- CsRhSe2 (R-3m): DFT (PBEsol) cell volume V (hexagonal axes) 294.4 Å³, number of formula units Z 3, volume per atom 24.54 Å³
- SnBi (Fm$\bar{3}$m, no. 225): r2SCAN meta-GGA cell volume V 251.8 Å³, number of formula units Z 4
- Ta6Os2PdSe (P4/nmm): DFT (PBE) cell volume V 353.4 Å³, number of atoms in the cell 20
- EuCdPb (P6$_{3}$mc, no. 186): PET-OMat-S (machine-learned potential) cell volume V (6 atoms) 179.6 Å³, volume per atom 29.93 Å³
- MgCoPb (P4/nmm): DFT (PBEsol) cell volume V (Z = 2) 111.3 Å³
- BaMnWO$_{6}$ (P312, no. 149): r2SCAN meta-GGA cell volume V 129.8 Å³, number of formula units Z 1
- EuSnSeTe (R$\bar{3}$m, no. 166): r2SCAN meta-GGA cell volume V (hexagonal axes) 749.6 Å³, number of atoms in the cell 24
- ordered Ga$_{0.75}$Al$_{0.25}$P$_{0.5}$As$_{0.5}$ (Pmm2, no. 25): DFT (PBEsol) cell volume V (8 atoms) 174.1 Å³
- PtSn$_{4}$ (Ccce, no. 68): DFT (PBE) cell volume V 501.7 Å³, number of formula units Z 4
- FeP$_{2}$ (iron diphosphide) (I4/mcm, no. 140): TM cell volume V 138.1 Å³, number of formula units Z 4
- IrAlSi$_{6}$ (R$\bar{3}$, no. 148): r2SCAN meta-GGA cell volume V (hexagonal axes) 390.0 Å³, number of atoms in the cell 24
- Mg3H4F2 (C2/m): HSE06 hybrid DFT cell volume V (Z = 4) 545.4 Å³
- Tl$_{2}$SnF$_{2}$Cl$_{4}$ (C2/m, no. 12): r2SCAN+rVV10 cell volume V 434.9 Å³, number of atoms in the cell 18
- Ca2HgI4 (R-3m): SCAN+rVV10 cell volume V (hexagonal axes, Z = 3) 856.5 Å³
- MgZn$_{2}$S$_{3}$ (Cc, no. 9): r2SCAN meta-GGA cell volume V 492.7 Å³, number of atoms in the cell 24, volume per atom 20.53 Å³
- V$_{4}$C$_{2}$SSe (P$\bar{6}$m2, no. 187): vdW-DF2 cell volume V 102.6 Å³, number of formula units Z 1
- Ge$_{5}$C$_{3}$ (P$\bar{4}$3m, no. 215): optB88-vdW cell volume V (8 atoms) 121.8 Å³
- SrZrIrAl (F$\bar{4}$3m, no. 216): WC cell volume V (Z = 4) 304.9 Å³
- Ba$_{2}$Pd$_{6}$AuP (C2/m, no. 12): r2SCAN meta-GGA cell volume V 433.6 Å³, number of formula units Z 2
- CaZnOSe (P6$_{3}$mc, no. 186): TM cell volume V 148.6 Å³, number of atoms in the cell 8
- As$_{2}$TeSe$_{2}$ (C2, no. 5): r2SCAN meta-GGA cell volume V 611.2 Å³, number of formula units Z 4, volume per atom 30.56 Å³
- wurtzite indium antimonide (P6$_{3}$mc, no. 186): SevenNet-0 (machine-learned potential) cell volume V (4 atoms) 146.2 Å³
- BaAgIn6 (P4/mmm): DFT (PBEsol) cell volume V (Z = 1) 215.4 Å³, volume per atom 26.93 Å³
- Y$_{3}$Ru$_{2}$Zn$_{9}$ (Immm, no. 71): r2SCAN meta-GGA cell volume V (28 atoms) 484.7 Å³
- In$_{6}$SbAs$_{2}$P$_{3}$ (P31m, no. 157): PBE+D3(BJ) cell volume V 333.8 Å³, number of formula units Z 1
- Nb$_{3}$MoMn$_{8}$Sn$_{4}$ (Pm$\bar{3}$m, no. 221): r2SCAN meta-GGA cell volume V 263.5 Å³, number of formula units Z 1, volume per atom 16.47 Å³
- NbPtNi (Imm2, no. 44): DFT (PBE) cell volume V 88.35 Å³, number of atoms in the cell 6
- Cr$_{4}$AuGaC$_{2}$ (P$\bar{6}$m2, no. 187): MACE-MPA-0 (machine-learned potential) cell volume V (8 atoms) 92.58 Å³, volume per atom 11.57 Å³
- YMnW2O8 (P-1): r2SCAN+U cell volume V 291.6 Å³, number of formula units Z 2
- Y5LuTa2O14 (C2/m): SevenNet-l3i5 (machine-learned potential) cell volume V (Z = 2) 587.7 Å³
- Sr2Mg2O(BO3)2 (R-3m): r2SCAN+rVV10 cell volume V (hexagonal axes, 39 atoms) 603.7 Å³
- TlLaTe$_{4}$ (P4/nbm, no. 125): r2SCAN+rVV10 cell volume V (Z = 2) 417.7 Å³, volume per atom 34.81 Å³